Simulation summary

Calculations on AgAlO2 [R-3m] with PET-OMAD-S+D3(BJ) (machine-learned potential) yield a conventional cell volume (hexagonal axes, 12 atoms) of 121.6 Å³.
Calculations on MoN$_{2}$Nb [P4/mmm, #123] with RPBE yield a conventional cell volume (Z = 1) of 42.80 Å³.